{"formula": "bismuth stannate (Bi₂Sn₂O₇)", "sg": "P4₁2₁2", "xc": "r2SCAN+rVV10", "crystal density [g/cm^3]": 8.44, "signed distance to the hull of all other phases (positive above) [meV atom⁻¹]": 11, "cohesion energy [eV per atom]": 4.57}
{"formula": "CaCuAs", "sg": "P6₃/mmc", "xc": "r²SCAN", "crystal density [g/cm^3]": 4.98, "signed distance to the hull of all other phases (positive above) [meV atom⁻¹]": -87, "cohesion energy [eV per atom]": 3.90}
{"formula": "Tl₂Ag₂TeS", "sg": "P2₁/m", "xc": "r2SCAN+rVV10", "crystal density [g/cm^3]": 8.75, "signed distance to the hull of all other phases (positive above) [meV atom⁻¹]": 11, "cohesion energy [eV per atom]": 3.02}
{"formula": "amorphous 77ZnO·13GeO₂·10WO₃", "xc": "r2SCAN+rVV10", "remark": "a learned potential made the glass", "volumetric mass density [g/cm^3]": 5.73}